Simulation summary

Q: What does r2SCAN+rVV10 give for monoclinic Ag2TaF8 (C2/m, No. 12)?
A: The sizes of spin moments (with spin-orbit coupling, Ag) is 0.31 μB and the net spin moment (with spin-orbit coupling) is 0.97 μB per formula unit.